First-principles data

compound  space group  method  ΔE$_f$ [eV per atom]
Mg5S4Te  R3m  PBEsol  -1.3